Crystal & Symmetry & Method & Result \\
\hline
Mg₅SiP₂ & No. 15 & r²SCAN+rVV10 & unit-cell volume (Z = 16) 2756 Å³; volume per atom 21.53 Å³ \\
ordered In₀.₅Ga₀.₂₅Al₀.₂₅P & No. 156 & SevenNet-0 (machine-learned potential) & unit-cell volume 187.8 Å³; number of atoms in the cell 8 \\
ZrNb₂MoN₄ & No. 156 & r2SCAN & unit-cell volume (8 atoms) 87.84 Å³; volume per atom 10.98 Å³ \\
MnRuIrGe & F-43m & r2SCAN & unit-cell volume (16 atoms) 218.6 Å³ \\
CuFeO(PO4) & Pnma & r²SCAN+U & unit-cell volume 348.2 Å³; number of formula units Z 4 \\
Cs2LiGaCl6 & Fm-3m & SevenNet-0 (machine-learned potential) & unit-cell volume 1084 Å³; number of atoms in the cell 40 \\
HfPdAgGa & No. 216 & vdW-DF2 & unit-cell volume (Z = 4) 299.1 Å³ \\
La₂Co₂Sn & No. 166 & PBEsol & unit-cell volume (hexagonal axes) 414.1 Å³; number of atoms in the cell 15 \\
SnSi₅ & No. 156 & LDA & unit-cell volume 131.8 Å³; number of formula units Z 1 \\
SrAgO₂ & No. 123 & r2SCAN & unit-cell volume (Z = 1) 59.44 Å³ \\
Sn₃Ge₅ & No. 121 & GFN1-xTB (tight binding) & unit-cell volume 312.1 Å³; number of formula units Z 2 \\
FeAl₂CrO₆ & No. 146 & r²SCAN+U & unit-cell volume (hexagonal axes, Z = 3) 276.3 Å³; volume per atom 9.210 Å³ \\